First-principles data

Formula; Symmetry; Method; Reflectance (450 nm) [%]; Reflectance (550 nm) [%]; Reflectance (633 nm) [%]; Reflectance (650 nm) [%]
YRh2Zn2; P4/mbm; r2SCAN; 53; 53; 54; 55